Computed values

| Crystal | Space group | Method | Remark | Result |
|---|---|---|---|---|
| Pt2NiGe | Fmmm | r2SCAN+SOC | The undoped crystal's own electrons and holes change the coefficient by 10 μV/K or more up to 10²¹ per cm³ at 300 K, up to 10²¹ at 600 K and up to 10²¹ at 900 K, and the second set's often at heavier doping and lower temperature too. Those values, of which some even have their sign reversed, hang on the overlap, and on giving electrons and holes the same relaxation time. HSE06 gives these bands no gap | intrinsic electrical conductivity in the a direction divided by the relaxation time at 300 K 34 ×10¹⁸ per Ω m s; intrinsic electrical conductivity in the a direction divided by the relaxation time at 600 K 47 ×10¹⁸ per Ω m s; intrinsic electrical conductivity in the a direction divided by the relaxation time at 900 K 63 ×10¹⁸ per Ω m s; ratio of b-axis electrical conductivity to relaxation time at 300 K without doping 44 ×10¹⁸ per Ω m s; ratio of b-axis electrical conductivity to relaxation time at 600 K without doping 56 ×10¹⁸ per Ω m s; ratio of b-axis electrical conductivity to relaxation time at 900 K without doping 70 ×10¹⁸ per Ω m s |
| InMo3Se3 | P63/m | HSE06+SOC | - | intrinsic conductivity normalised by the relaxation time τ at 300 K 65 ×10¹⁸ per Ω m s; intrinsic conductivity normalised by the relaxation time τ at 600 K 75 ×10¹⁸ per Ω m s; intrinsic conductivity normalised by the relaxation time τ at 900 K 77 ×10¹⁸ per Ω m s |
| Cd3HgTe4 | P-4m2, No. 115 | r2SCAN+SOC | The undoped crystal's own electrons and holes change the coefficient by 10 μV/K or more up to 10¹⁸ per cm³ at 600 K and up to 10¹⁹ at 900 K, and the second set's often at heavier doping and lower temperature too. Those values, of which some even have their sign reversed, hang on the gap, and on giving electrons and holes the same relaxation time. r2SCAN usually makes a gap too narrow. HSE06 gives these bands a gap of 0.84 eV | intrinsic conductivity normalised by the relaxation time τ at 300 K 8.6e-05 ×10¹⁸ per Ω m s; intrinsic conductivity normalised by the relaxation time τ at 600 K 0.026 ×10¹⁸ per Ω m s; intrinsic conductivity normalised by the relaxation time τ at 900 K 0.22 ×10¹⁸ per Ω m s |
| As3Ca5F | I4/mcm, No. 140 | r2SCAN+SOC | - | intrinsic electrical conductivity in the a direction divided by the relaxation time at 600 K 2.9e-05 ×10¹⁸ per Ω m s; intrinsic electrical conductivity in the a direction divided by the relaxation time at 900 K 0.0037 ×10¹⁸ per Ω m s; intrinsic σ/τ along c at 600 K 1.2e-05 ×10¹⁸ per Ω m s; intrinsic σ/τ along c at 900 K 0.0014 ×10¹⁸ per Ω m s |